Simulation summary

tetragonal MnK<sub>2</sub>Br<sub>5</sub> [P4/mmm, tetragonal]; r2SCAN+U; total magnetic moment 4.0 μB/formula unit
monoclinic Mn<sub>2</sub>NaF<sub>6</sub> [C2/m, monoclinic]; DFT-PBE; total magnetic moment 9.0 μB/formula unit
Mn3FeB3C [Pm]; DFT (r2SCAN) (remark: another spin order may be lower); total magnetic moment 8.40 μB/formula unit
Ag<sub>2</sub>BeO<sub>4</sub>Si [I-42d]; DFT (r2SCAN); total magnetic moment 0.00 μB/formula unit
orthorhombic B<sub>2</sub>O<sub>3</sub> (diboron trioxide) [Imm2, orthorhombic]; hybrid DFT (HSE06); total magnetic moment 0.00 μB/formula unit
rhombohedral Co<sub>5</sub>Ta<sub>2</sub>Ti<sub>3</sub>Li<sub>3</sub>Ge<sub>5</sub> [R3m, rhombohedral]; DFT (r2SCAN); total magnetic moment 0.00 μB/formula unit
Co3O4 [Fd-3m]; r2SCAN+U; total magnetic moment 0.00 μB/formula unit
hexagonal Ag<sub>5</sub>La [P6/mmm, hexagonal]; DFT (LDA); total magnetic moment 0.00 μB/formula unit
trigonal CaGe<sub>2</sub>Cl<sub>4</sub> [P-3m1, trigonal]; DFT (r2SCAN); total magnetic moment 0.00 μB/formula unit
hexagonal AgMgLa [P-62m, hexagonal]; DFT (r2SCAN); total magnetic moment 0.00 μB/formula unit
FePd2Al3 [P-3m1]; r2SCAN+SOC (remark: not the ground state); total magnetic moment 1.76 μB/formula unit
trigonal TiFe<sub>2</sub>Sr<sub>3</sub>O<sub>9</sub> [P-3m1, trigonal]; r2SCAN+U; total magnetic moment 8.00 μB/formula unit